Computed values

Q: What does vdW-DF give for Mg2NbPd3 (space group P4/mmm)?
A: The unit cell volume is 100.5 Å³, the number of formula units Z is 1 and the volume per atom is 16.75 Å³.

Q: What does r2SCAN give for tetragonal MgNbNi2Sb2 (space group P-4m2, #115)?
A: The unit cell volume is 107.8 Å³, the number of atoms in the cell is 6 and the volume per atom is 17.97 Å³.

Task: estimate the rMS-RPBEl result for orthorhombic Rb2PdAs2 (space group Cmcm, #63).
Answer: unit cell volume (Z = 4) 669.0 Å³

Q: What does HSE06 give for trigonal Ba2NiPt2 (space group P-3m1, #164)?
A: The unit cell volume (5 atoms) is 160.4 Å³ and the volume per atom is 32.08 Å³.

Task: estimate the HSE06 result for tetragonal LiCd2GaTe4 (space group I-42m, #121).
Answer: unit cell volume (16 atoms) 523.0 Å³

Task: estimate the HSEsol result for Ti2Nb2MoNi (space group P4mm).
Answer: volume of the unit cell 91.97 Å³ and number of formula units Z 1

Task: estimate the r2SCAN result for SnGe6Si (space group Amm2).
Answer: cell volume V 383.2 Å³ and number of formula units Z 2

Q: What does PET-MAD-S 1.6 (machine-learned potential) give for trigonal GaAlBP3 (space group P3m1, #156)?
A: The unit cell volume is 104.4 Å³ and the number of formula units Z is 1.

Q: What does HSE06 give for orthorhombic Sc5AsTe4 (space group Immm, #71)?
A: The volume of the unit cell (20 atoms) is 482.9 Å³.

Q: What does r2SCAN give for monoclinic CsTl2NbF8 (space group P2/m, #10)?
A: The unit cell volume is 270.6 Å³, the number of formula units Z is 1 and the volume per atom is 22.55 Å³.

Task: estimate the PBE result for orthorhombic WNb (space group Cmmm, #65).
Answer: unit cell volume 67.64 Å³ and number of atoms in the cell 4

Task: estimate the SevenNet-0 (machine-learned potential) result for tetragonal PbSrZrSnO6 (space group P4/mmm, #123).
Answer: conventional cell volume (20 atoms) 288.1 Å³

Task: estimate the LDA result for orthorhombic Al2NbB4 (space group Immm, #71).
Answer: unit cell volume (Z = 2) 130.1 Å³

Task: estimate the rev-vdW-DF2 result for triclinic TaGaOBr3Cl (space group P1, #1).
Answer: cell volume 355.1 Å³ and number of atoms in the cell 14

Task: estimate the PBE result for orthorhombic sodium bismuth sulfide (space group Fdd2, #43).
Answer: volume of the conventional unit cell (32 atoms) 782.9 Å³

Task: estimate the r2SCAN+U result for triclinic LiCr2Mo3O12 (space group P-1, #2).
Answer: conventional cell volume 492.1 Å³ and number of formula units Z 2